Simulation summary

| Formula | Space group | System | Method | Remark | Result |
|---|---|---|---|---|---|
| LaSbS | P4/nmm | (001) surface | r²SCAN+rVV10 | - | surface energy 0.80 J m-2 |
| ZnPt₄La₂Ge₃ | P4̄m2, no. 115 | - | r2SCAN | - | Fermi-level density of states 0.49 per eV per atom |
| Sc2TeS2 | Immm | Mg on Sc's site, in the growth that favours it most | r²SCAN+rVV10 with HSE06 band edges | further charges may be stable | formation energy in the 0 charge state with the Fermi level at the valence band maximum 1.26 eV; formation energy in the -1 charge state with the Fermi level at the valence band maximum 1.31 eV |
| Pt₉CrY₂ | P4/mmm, no. 123 | - | r2SCAN | - | calculated band gap 0.00 eV |
| CoMnYSi₂ | I4̄m2, no. 119 | - | r2SCAN | - | L* (CIELAB colour) 73; CIELAB red-green coordinate a* 1; b* coordinate in CIELAB colour space 0.00; C* value in CIELAB color space 1 |
| Pna2₁ ZnCl₂(110)/P3̄m1 SrMg₂As₂(0001) junction, lattice match 2 | - | - | r²SCAN+rVV10 | - | work of separation W_sep 0.707 J m-2; minimum atom–atom distance between film and substrate 2.36 angstrom; interface dipole Δ 1.45 eV |
| Cu₂Ir | C2/m, no. 12 | - | PET-OMat-S (machine-learned potential) | - | lowest Γ-point phonon frequency excluding acoustic modes (imaginary reported as negative) 98.05 cm⁻¹ |
| LaAsO4 | I41/amd | - | r2SCAN | - | density 5.13 g cm⁻³; energy relative to competing phases 15 meV atom⁻¹; cohesive energy 5.62 eV atom⁻¹ |
| wolframite-type MoZnO₄ | - | (100)-plane biaxial strain: -4.5% | PBEsol | - | lowest Γ-point phonon frequency excluding acoustic modes (imaginary reported as negative) 105.8 cm⁻¹ |
| SnZrTe | P4/nmm, no. 129 | - | PBEsol+SOC | - | free-carrier plasma frequency 2.1 eV; vF,rms 0.43 ×10⁶ m/s; logarithmic average phonon frequency ω_log 15 meV; root-mean-square phonon energy ħω_2 weighted by electron–phonon coupling 17 meV; electron-phonon coupling constant λ times mean square phonon energy 41 meV²; phonon energy at which the cumulative electron-phonon coupling λ(ω) reaches half its total 16 meV |
| α-Al2O3 | R-3c | Si on Al's site next to a vacancy of Al | HSE06 | Si_Al–v_Al can rearrange into a lower defect | total magnetisation (charge state 0) 2 Bohr magnetons; total magnetisation (charge state -1) 1 Bohr magnetons; total magnetisation (charge state -2) 0 Bohr magnetons |
| TiHfSe₂Te₂ | P2/m, no. 10 | - | rVV10 | without LO-TO splitting | maximum zone-center phonon frequency (no LO-TO splitting) 231 cm⁻¹ |
| SrYGa3O7 | Cmm2 | - | r2SCAN | - | net magnetization 0.00 μ_B/atom |
| Ac2CoSnO6 | C2/m | - | r²SCAN+U | - | hole effective mass along b 0.59 m₀; mh* (∥ c) 0.79 m₀; effective hole mass mh along the reciprocal axis a* 32 m₀ |
| RuNbO4 | P-421m | - | MS1 | - | near-Fermi-level density of states (DOS, window half-width ≈ 0.4 eV) 0.345 states/eV per atom |
| wolframite-type NbInO₄ | - | In(3d5/2) photoemission peak | HSE06 | - | core-level binding energy referenced to the VBM 439.09 eV |